Computed values

r2SCAN+rVV10 shifted to the HSE06 gap gives C<sub>9</sub>H<sub>9</sub>BrCuN<sub>5</sub> (space group P-1) an index of refraction at 41° to the b-axis for a wavelength of 589 nm of 1.61, a RI at 589 nm (vibration direction 28° from a) of 1.93 and a n(589 nm) at 45° from c of 2.07. r2SCAN+rVV10 shifted to the HSE06 gap gives C<sub>6</sub>H<sub>8</sub>O<sub>2</sub> (space group C2/m) a refractive index n for 589 nm light polarised almost normal to the a–b plane of 1.62, a refractive index along the b axis at 589 nm of 1.64 and a RI at 589 nm (vibration direction 3° from a) of 1.64.